DFT results

MnAu₆Zn in C2/m, no. 12
functional: LDA+SOC
remark: other calculations of this phase find no net moment
net magnetic moment: 4.01 μB/formula unit

FeCu2Au in R-3m
functional: DFT-LDA
remark: another spin order may be lower
net magnetic moment: 2.60 μB/formula unit

Sr2PbMnCl8 in P2/m
functional: r2SCAN+U+rVV10
net magnetic moment: 0.00 μB/formula unit

KCuFe₂S₄ in Pc, no. 7
functional: r2SCAN meta-GGA
net magnetic moment: 0.00 μB/formula unit

C₄H₁₂CuN₂O₄ in P2₁/c, no. 14
functional: r2SCAN+D3(BJ)
net magnetic moment: 1.00 μB/formula unit

NiCuSi₂ in Cmcm, no. 63
functional: r2SCAN meta-GGA
net magnetic moment: 0.00 μB/formula unit

ZrCo4In in F-43m
functional: r2SCAN meta-GGA
net magnetic moment: 6.52 μB/formula unit

RuVO₄ in Cmmm, no. 65
functional: DFT (PBE)
net magnetic moment: 0.00 μB/formula unit

Mg₂MoN₃ in Cmcm, no. 63
functional: r2SCAN meta-GGA
net magnetic moment: 0.00 μB/formula unit

AuGa₄ in Im-3m, no. 229
functional: r2SCAN meta-GGA
net magnetic moment: 0.00 μB/formula unit

vanadium(II) fluoride in I4₁/amd, no. 141
functional: r2SCAN+U
net magnetic moment: 0.00 μB/formula unit

Hf₄GaN₂ in Cmcm, no. 63
functional: DFT (PBEsol)
net magnetic moment: 0.00 μB/formula unit

LiAsTe₂ in C2/c, no. 15
functional: r2SCAN+rVV10
net magnetic moment: 0.00 μB/formula unit

VNi7As2 in I4/mmm
functional: r2SCAN meta-GGA
net magnetic moment: 0.00 μB/formula unit

LiTi₂S₄ in Fd-3m, no. 227
functional: DFT (PBE)
remark: doubtful
net magnetic moment: 0.18 μB/formula unit

Ca2Zn2TiN4 in R-3m
functional: r2SCAN meta-GGA
net magnetic moment: 0.00 μB/formula unit